Computed values

InPt6Mn (P4/mmm); SCAN; total magnetic moment 4.57 μB/formula unit
WMnYRbO6 (P21); r²SCAN+U; total magnetic moment 0.00 μB/formula unit
Na2CdCl4 (P-4); r²SCAN+rVV10; total magnetic moment 0.00 μB/formula unit
CuGdO2 (R-3m); r²SCAN+U; total magnetic moment 0.00 μB/formula unit
IrCuCa2O6 (P-1); r²SCAN; total magnetic moment 0.00 μB/formula unit
AlInRb2F6 (P-1); r²SCAN+rVV10; total magnetic moment 0.00 μB/formula unit
spinel cadmium indium sulfide; r²SCAN; total magnetic moment 0.00 μB/formula unit
SnAlMnO5 (Pnnm); r²SCAN+U; total magnetic moment 0.00 μB/formula unit
minrecordite CaZnC2O6; HSE; total magnetic moment 0.00 μB/formula unit
rocksalt vanadium monoxide; HSEsol (remark: in its own antiferromagnetic order); total magnetic moment 0.00 μB/formula unit
RhCo2Cl8 (C2/m); r²SCAN+U+rVV10; total magnetic moment 0.00 μB/formula unit
Sn8MgCs6 (Pa-3); r²SCAN; total magnetic moment 0.00 μB/formula unit